Calculated properties

r²SCAN+D3(BJ) run on WMo3S4Te4 in P-6m2 finished: volume of the conventional unit cell = 255.9 Å³, number of atoms in the cell = 12, volume per atom = 21.33 Å³
r2SCAN run on NiPdGe in P4/nmm, #129 finished: volume of the conventional unit cell (6 atoms) = 80.94 Å³